Computed values

AgMoO6P in No. 14, interstitial Ag by r²SCAN with HSE06 band edges -> transition level above valence band (+1/0) 2.53 eV, transition level below conduction band (+1/0) 0.83 eV
VNbTiN3 in No. 8 by r²SCAN -> volume 9.7 Å³/atom
PtCuTe4 in No. 10 by r²SCAN+rVV10 -> colour CIELAB (L*) 79, colour CIELAB (a*) -2, colour CIELAB (b*) 3, colour CIELAB (C*) 4
ZrIn3F7 in No. 1 by HSE -> calculated least direct gap 3.26 eV, calculated band gap with spin-orbit coupling 2.72 eV
ordered KLiS0.5Se0.5 in No. 99 by GGA-PBEsol -> lowest optical phonon at the zone centre (negative if imaginary) 99.74 cm⁻¹, mean electronic relative permittivity 3.932, long-wavelength refractive index (mean over directions) 1.983, birefringence (extraordinary less ordinary index) -0.043
SnSe2/Bi2Te3 vdW heterojunction by r²SCAN+rVV10 -> binding energy 13.35 meV/Å², spacing 3.53 Å, interface dipole 0.102 eV
ZrTi2InN in P4/mmm by r²SCAN -> electrons per atom (filled shells, Zr 4d) 3.1, band centre from the Fermi level (filled shells, Zr 4d) -2.35 eV, electrons per atom (filled shells, Ti 3d) 2.7, band centre from the Fermi level (filled shells, Ti 3d) -1.95 eV, electrons per atom (filled shells, In 5s) 1.1, band centre from the Fermi level (filled shells, In 5s) -6.65 eV
RuPr2O5 in No. 85 by r²SCAN -> energy of formation -2.72 eV/atom